Computed values

Task: estimate the r2SCAN meta-GGA result for CoRhF6 [R-3, #148].
Answer: cell volume V (hexagonal axes, 24 atoms) 282.3 Å³

Q: What does LAK give for LaSb2O4Cl [P4/mmm, #123]?
A: The cell volume V is 138.6 Å³, the number of atoms in the cell is 8 and the volume per atom is 17.33 Å³.

Q: What does HSE06 hybrid DFT give for PdCd [Pm-3m, #221]?
A: The cell volume V is 34.35 Å³ and the number of atoms in the cell is 2.

Q: What does PET-MAD-S 1.6 (machine-learned potential) give for CSi5 [P3m1, #156]?
A: The cell volume V (Z = 1) is 99.97 Å³.

Q: What does r2SCAN meta-GGA give for Fe3CoPt6 [P2_1/m, #11]?
A: The cell volume V (Z = 2) is 283.0 Å³.

Q: What does GGA-PBEsol give for NbZr3O8 [Pmmm]?
A: The cell volume V (Z = 1) is 127.7 Å³ and the volume per atom is 10.64 Å³.

Task: estimate the GGA-PBEsol result for HfZrTi2Si4 [Pm, #6].
Answer: cell volume V (8 atoms) 126.9 Å³

Q: What does r2SCAN meta-GGA give for tetragonal thallium indium telluride?
A: The cell volume V (16 atoms) is 545.4 Å³.

Task: estimate the r2SCAN meta-GGA result for CaIrIn2 [Pnma, #62].
Answer: cell volume V (Z = 8) 717.8 Å³

Q: What does r2SCAN+rVV10 give for antiperovskite Ca3SnO [Pm-3m, #221]?
A: The cell volume V is 111.5 Å³ and the number of atoms in the cell is 5.

Task: estimate the HSE06 hybrid DFT result for Li2SnN2 [P-3m1, #164].
Answer: cell volume V 49.41 Å³ and number of atoms in the cell 5

Task: estimate the PET-OMAD-S+D3(BJ) (machine-learned potential) result for potassium metaniobate (KNbO3) [P4mm, #99].
Answer: cell volume V (Z = 1) 62.76 Å³

Task: estimate the GGA-PBEsol result for Ta2Ir5Co [Amm2].
Answer: cell volume V (Z = 2) 227.9 Å³

Task: estimate the r2SCAN+rVV10 result for MnCd15Sn16As24P8 [P1, #1].
Answer: cell volume V 1736 Å³ and number of formula units Z 1

Q: What does r2SCAN meta-GGA give for TmPd6Si4 [P-6m2, #187]?
A: The cell volume V is 166.9 Å³ and the number of atoms in the cell is 11.

Task: estimate the r2SCAN meta-GGA result for MnCo4Al [Cmmm, #65].
Answer: cell volume V 139.7 Å³ and number of atoms in the cell 12

Q: What does SG4 give for Zn3Ge3P3Sb2As [Cm]?
A: The cell volume V (24 atoms) is 543.8 Å³ and the volume per atom is 22.66 Å³.

Task: estimate the GGA-PBE result for Li2ReN3 [Imm2, #44].
Answer: cell volume V 148.8 Å³ and number of formula units Z 2

Q: What does Stillinger-Weber (force field) give for CdHgZn2S4 [R3m, #160]?
A: The cell volume V (hexagonal axes) is 533.6 Å³ and the number of formula units Z is 3.

Q: What does GGA-PBE give for Ti4Nb2CN [P-3m1]?
A: The cell volume V is 114.2 Å³ and the number of formula units Z is 1.

Q: What does r2SCAN+rVV10 give for Ba2Cd3Bi4 [Cmce]?
A: The cell volume V is 1133 Å³ and the number of atoms in the cell is 36.

Q: What does r2SCAN+rVV10 give for Na2TlNpBr8 [P2/m, #10]?
A: The cell volume V (12 atoms) is 393.6 Å³.

Task: estimate the r2SCAN meta-GGA result for LiMgCdGaO4 [Pc, #7].
Answer: cell volume V (Z = 2) 196.5 Å³

Q: What does r2SCAN meta-GGA give for FePdP [Pnma, #62]?
A: The cell volume V (Z = 4) is 151.0 Å³.